Task: estimate the DFT (PBEsol) result for BeZn4SeTe4 [R3m].
Answer: second-order elastic constant C13 30.96 GPa, second-order elastic constant C33 104.9 GPa, second-order elastic constant C44 23.73 GPa, polycrystalline Poisson's ratio ν (Hill average) 0.287, longitudinal wave velocity of the polycrystalline aggregate 4.026 km s⁻¹ and polycrystalline transverse sound velocity 2.200 km s⁻¹

Task: estimate the HISS result for francium lead chloride (Fr2PbCl4) [I4/mmm].
Answer: second-order elastic constant C13 8.75 GPa, second-order elastic constant C33 33.11 GPa, second-order elastic constant C44 4.52 GPa, polycrystalline Poisson's ratio ν (Hill average) 0.321, longitudinal wave velocity of the polycrystalline aggregate 2.413 km s⁻¹ and polycrystalline transverse sound velocity 1.239 km s⁻¹

Q: What does rVV10 give for CdSiS3 [R-3]?
A: The second-order elastic constant C13 is 34.64 GPa, the second-order elastic constant C33 is 107.8 GPa, the second-order elastic constant C44 is 5.58 GPa and the polycrystalline Poisson's ratio ν (Hill average) is 0.384.

Q: What does DFT (PBEsol) give for thallium indium titanium chloride (Tl2InTiCl6) [R-3]?
A: The second-order elastic constant C13 is 10.61 GPa, the second-order elastic constant C33 is 11.47 GPa, the second-order elastic constant C44 is 5.29 GPa, the maximum atom-resolved spin moment is 0.823 μ_B, the polycrystalline Poisson's ratio ν (Hill average) is 0.360 and the longitudinal wave velocity of the polycrystalline aggregate is 2.114 km s⁻¹.